Simulation summary

orthorhombic Ni4Cu9Al11 [Cmmm]
functional: r²SCAN
CIE 1976 lightness: 84
CIELAB red-green coordinate a*: 1
CIELAB b* (+ yellow, − blue): -1
metric chroma C*_ab: 1

orthorhombic VNi2P3 [Pmc2_1]
functional: r²SCAN
CIE 1976 lightness: 75
CIELAB red-green coordinate a*: 0.00
CIELAB b* (+ yellow, − blue): 2
metric chroma C*_ab: 2

hexagonal HfZrBiP [P6_3mc]
functional: r²SCAN
CIE 1976 lightness: 74
CIELAB red-green coordinate a*: 0.00
CIELAB b* (+ yellow, − blue): 2
metric chroma C*_ab: 2

rhombohedral Ba3Rh6PtB2 [R-3m]
functional: r²SCAN
CIE 1976 lightness: 74
CIELAB red-green coordinate a*: 2
CIELAB b* (+ yellow, − blue): 4
metric chroma C*_ab: 5